First-principles data

| Compound | Method | Result |
|---|---|---|
| As2Se3(010) [P2_1/c] grown on Sc2Te3(001) [Fddd] | r²SCAN+rVV10 with HSE06 band edges | valence-band edge of As2Se3 above that of Sc2Te3 -1.40 eV; conduction-band edge of As2Se3 above that of Sc2Te3 0.24 eV |
| ZnP2(001) [P4_32_12] grown on ZnO(10-10) [P6_3mc] | r²SCAN+rVV10 with HSE06 band edges | valence-band edge of ZnP2 above that of ZnO 1.70 eV; conduction-band edge of ZnP2 above that of ZnO 1.30 eV |